We ran r2SCAN+rVV10 on Ca2ZnBi2 in P21/c and found that its EFG V_zz (Zn) is 5.41 ×10²¹ V/m², its Zn-site field-gradient asymmetry parameter is 0.43, its size of the Zn NMR quadrupolar coupling C_Q is 16.0 MHz and its highest zero-field quadrupole resonance frequency of the Zn nuclei is 4.63 MHz.

When C19H11Cl2F3N4O in Cc is calculated with r2SCAN+rVV10, the C 2p electron count per atom (filled states) is 2.6, the normalized first moment of the occupied C 2p projected density of states about the VBM is -4.77 eV, the H 1s electron count per atom (filled states) is 0.7, the normalized first moment of the occupied H 1s projected density of states about the VBM is -5.55 eV, the O 2p electron count per atom (filled states) is 4.6 and the normalized first moment of the occupied O 2p projected density of states about the VBM is -2.97 eV.

When C18H28Br2O2 in P-1 is calculated with r2SCAN, the electronic band gap at the r2SCAN level without SOC is 3.50 eV.

We ran r2SCAN on V4Pt5Zn in P4/mmm and found that its d ln M/d ln V is 4.24 and its bulk modulus of elasticity is 210 GPa.